Compound; Symmetry; Theory; Result
C2HfN2TaZr2; No. 12; PBEsol; average volume per atom 11.7 Å³ per atom
FeCu4Zn5; P4/mmm; r2SCAN; "μ_0M_s 0.23 T; spin polarization ratio at the Fermi level -14 %"
Hg3PuS2Cl6; C2/m; r2SCAN+rVV10; "m_h* at 25° from [101] 1.2 m_e; b-axis hole effective mass 3.4 m_e; m_h* at 21° from [10−1] 4.0 m_e"
F6PtRh; No. 5; r2SCAN; "energy above the convex hull 37 meV per atom; cohesive energy (E_coh) 3.59 eV/atom; density ρ 7.01 g/cm^3; E_form (SOC) -1.555 eV/atom"
O26S4Te4Y4; No. 2; r2SCAN shifted to the HSE06 gap; "photon energy at which the direct absorption coefficient reaches 1 μm⁻¹ 5.25 eV; calculated absorption onset energy minus bandgap 0.11 eV; photon energy at which the direct absorption coefficient reaches 10 μm⁻¹ 5.40 eV; linear absorption coefficient (direct transitions, 589 nm) 0.00 per μm; ideal solar cell efficiency η (thickness L = 0.5 μm, direct absorption) 0.0 %"
Cs2Pb2S2Te; No. 12; r2SCAN+rVV10; "electric field gradient (EFG) V_zz at tellurium nuclei 30.6 ×10²¹ V/m²; (V_xx − V_yy)/V_zz at the Te site 0.07; electric field gradient (EFG) V_zz at sulfur nuclei 4.00 ×10²¹ V/m²; (V_xx − V_yy)/V_zz at the S site 0.49; unsigned quadrupole coupling constant (QCC) of S 6.71 MHz; highest NQR transition frequency for S 3.48 MHz"
C24H30Cl4N4O2; P-1; r2SCAN+rVV10; "energy above the convex hull 176 meV per atom; cohesive energy (E_coh) 4.70 eV/atom; density ρ 1.44 g/cm^3"
O2Sc6TiZr; No. 8; r2SCAN; average volume per atom 18.6 Å³ per atom